Compound; Space group; Case; Functional; Remark; Result
Pb₃MgSe₄; No. 166; uniaxial strain ε = +0.75% along [11̄00]; r2SCAN; -; electron effective mass m* 0.25 m0
La₃In₂Ga₃O₁₂; No. 230; -; r2SCAN; -; "m_e* (DOS) 0.35 m0; conduction-band effective DOS at 300 K 5.2e+18 cm⁻³; energy separation to the next conduction band 1.25 eV; hole effective mass 7.6 m0; density of states effective mass of holes 6.0 m0; N_V (300 K) 3.7e+20 cm⁻³"
Sr₂Pt₆AlP; No. 166; -; r2SCAN; -; "average Sr Bader charge 1.49 e; average Pt Bader charge -0.87 e; average Al Bader charge 2.13 e; average P Bader charge 0.09 e"
SnGeO₄; No. 65; -; HSEsol; without LO-TO splitting; highest Γ-point phonon frequency 839 cm-1
Y₂NiPtO₆; No. 14; -; r2SCAN+U; -; "per-atom electron population of the occupied O(2p) states 5.0; oxygen 2p band centre (filled states only, valence band top at zero) -3.33 eV"
MnInCrS₄; No. 74; -; r2SCAN; -; "elastic stiffness constant C44 42.6 GPa; elastic stiffness constant C55 41.8 GPa; elastic stiffness constant C66 21.8 GPa"
SrIrGe₃ (101) surface; No. 107; terminated by half a plane of Sr, with Ge and Ir beneath and, on the other side, terminated by half a plane of Sr, with Ge and Ge beneath; r2SCAN; -; "averaged surface energy E_surf 1.01 J/m²; tensile surface stress averaged over both faces and all in-plane directions 1.1 N/m"
iron monoaluminide; No. 221; Hf_Fe, 1/16 substitution; optB86b-vdW; doubtful: it includes the strain energy of another functional's geometry; ΔE_sub 1.20 eV